Hf2ZrN2 [C2/m] by r2SCAN => unit cell volume (Z = 2) 140.7 Å³
CaNi3Al2 [P6/mmm] by r²SCAN+rVV10 => unit cell volume 266.0 Å³, number of atoms in the cell 18
O3-NaVS2 by r2SCAN => unit cell volume (hexagonal axes, Z = 3) 217.0 Å³, volume per atom 18.08 Å³
monoclinic Nb2WSeS5 [Cm] by r²SCAN+D3(BJ) => unit cell volume 355.3 Å³, number of atoms in the cell 18
LiSrBO3 [P21/c] by r²SCAN+rVV10 => unit cell volume 271.7 Å³, number of formula units Z 4
chalcopyrite magnesium silicon phosphide by BEEF-vdW => unit cell volume 338.7 Å³, number of formula units Z 4
orthorhombic V3P6O20 [C2221] by r²SCAN+U => unit cell volume (116 atoms) 1634 Å³, volume per atom 14.09 Å³
NaCoRuCl6 [P312] by r²SCAN+U+rVV10 => unit cell volume 198.0 Å³, number of atoms in the cell 9
tetragonal WPdNi2Ge2 (tungsten palladium nickel germanide) [P4mm] by PBEsol => unit cell volume 80.33 Å³, number of formula units Z 1
monoclinic Hf4Zr2CO2 [C2/m] by r2SCAN => unit cell volume (18 atoms) 284.1 Å³, volume per atom 15.79 Å³
orthorhombic Au2SiTe3 [Cmc21] by r²SCAN+rVV10 => unit cell volume 718.3 Å³, number of atoms in the cell 24, volume per atom 29.93 Å³
GaAsO4 [Cmmm] by MACE-MPA-0 (machine-learned potential) => unit cell volume (Z = 2) 120.4 Å³
CdInAlSe4 [I-4] by PBEsol => unit cell volume 377.9 Å³, number of atoms in the cell 14
tetragonal CdPb4Se5 (cadmium lead selenide) [I4/mmm] by LDA => unit cell volume (Z = 2) 529.6 Å³
tetragonal Ti2V2N (titanium vanadium nitride) [P4/mmm] by r2SCAN => unit cell volume 65.77 Å³, number of formula units Z 1, volume per atom 13.15 Å³
AgAlSn2O6 [P4/mmm] by MACE-MPA-0 (machine-learned potential) => unit cell volume (10 atoms) 128.0 Å³
tetragonal SrPdO2 (strontium palladium oxide) [P4/mmm] by LDA => unit cell volume 53.71 Å³, number of formula units Z 1
α-nitrogen [Pa-3] by LDA => unit cell volume 134.2 Å³, number of atoms in the cell 8, volume per atom 16.77 Å³
Y2Sc3InN6 [Cm] by SevenNet-0 (machine-learned potential) => unit cell volume 309.0 Å³, number of formula units Z 2, volume per atom 12.88 Å³
triclinic Ca4TiSn3Si4O20 [P-1] by r2SCAN => unit cell volume 386.2 Å³, number of formula units Z 1
monoclinic Fe3OsSb8 (iron osmium antimonide) [P2/m] by r2SCAN => unit cell volume 252.2 Å³, number of formula units Z 1
hexagonal Hf3GeN2 [P63/mmc] by r2SCAN => unit cell volume (Z = 2) 166.7 Å³
BiInO2S [I4mm] by vdW-DF-cx => unit cell volume 168.6 Å³, number of formula units Z 2
rhombohedral lead scandium niobate [R3] by r2SCAN => unit cell volume (hexagonal axes) 408.9 Å³, number of formula units Z 3
ScRhNiLi [F-43m] by HSE06 => unit cell volume 223.7 Å³, number of formula units Z 4
Sb2Sn2O7 [Fd-3m] by SevenNet-0 (machine-learned potential) => unit cell volume (88 atoms) 1199 Å³
hexagonal FeWP2 (iron tungsten phosphide) [P63/mmc] by PBEsol => unit cell volume (Z = 2) 103.6 Å³
triclinic C26H12S8 [P-1] by SevenNet-l3i5+D3(BJ) (machine-learned potential) => unit cell volume 1169 Å³, number of formula units Z 2
cubic LiPdB (lithium palladium boride) [F-43m] by r2SCAN => unit cell volume (12 atoms) 135.5 Å³, volume per atom 11.29 Å³
SrPd4Ag [F-43m] by revTPSS => unit cell volume 432.3 Å³, number of formula units Z 4
trigonal arsenic monosulfide [P-3m1] by SevenNet-l3i5+D3(BJ) (machine-learned potential) => unit cell volume (Z = 6) 236.1 Å³
rhombohedral ordered Hf0.5Zr0.5C [R-3m] by PET-MAD-S 1.6 (machine-learned potential) => unit cell volume (hexagonal axes, 12 atoms) 154.0 Å³